DFT results

r2SCAN run on Mg2RhSi2 (C2/m), (20-1) surface finished: E_surf = 1.0 J/m²
r²SCAN+rVV10 with HSE06 band edges run on ordered Ba1.5Sr1.5SbN (P63/mmc), O atom occupying a N lattice site (ON) (remark: further charges may be stable) finished: donor level (1+/0) above Ev = 1.34 eV, donor level (1+/0) below Ec = 0.01 eV
r2SCAN run on ordered CaAuIn0.5Al1.5 (Cm) finished: 3p orbital population per Al atom (occupied states) = 2.6, centroid of the occupied Al 3p PDOS (EF = 0) = -2.96 eV
r2SCAN run on Ca2Pd2Al (Fdd2) finished: Bader volume averaged over Ca sites = 14.9 Å³, Bader volume averaged over Pd sites = 31.5 Å³, Bader volume averaged over Al sites = 16.9 Å³
r2SCAN run on CuScSe2 (C2/m) finished: electron DOS effective mass = 0.58 mₑ, Nc at 300 K = 1.1e+19 cm⁻³, energy distance from the lowest conduction band to the next = 0.65 eV, hole mass = 0.53 mₑ, DOS effective mass m*_DOS (holes) = 0.86 mₑ, effective density of states in the valence band at 300 K = 2e+19 cm⁻³
PBEsol run on Cu2GaAlSe4 (I-4), +1.8% shear strain between [110] and [001] (remark: without LO-TO splitting) finished: top zone-centre optical mode = 345 cm^-1
r²SCAN+rVV10 run on PdPtS4 (C2/m) finished: ionisation energy I of the free-standing layer = 6.64 eV, depth of the monolayer conduction band minimum below the vacuum level = 5.30 eV, layer thickness between outermost atomic planes = 2.51 Å, layer strain upon isolation from the bulk = -0.2 %, interlayer d-spacing of the bulk = 5.52 Å, closest interlayer contact distance = 3.63 Å
r2SCAN run on YPtGa2 (Cmcm) finished: yttrium electric field gradient (Vzz) = -5.65 ×10²¹ V/m², asymmetry parameter of the electric field gradient at Y = 0.92, gallium electric field gradient (Vzz) = 4.03 ×10²¹ V/m², asymmetry parameter of the electric field gradient at Ga = 0.04, Ga NQCC (absolute value) = 16.7 MHz, highest-frequency Ga NQR line = 8.33 MHz